Computed values

| crystal | symmetry | method | bulk modulus [GPa] |
|---|---|---|---|
| Ba2NiCuSb2 | P-6m2 | r2SCAN+rVV10 | 55 |